Task: estimate the r2SCAN meta-GGA result for Fr3YLu2S6 (space group C2/m).
Answer: unit-cell volume (Z = 2) 697.6 Å³

Q: What does r2SCAN meta-GGA give for Li2Sn2BrCl5 (space group P1)?
A: The unit-cell volume (10 atoms) is 263.4 Å³.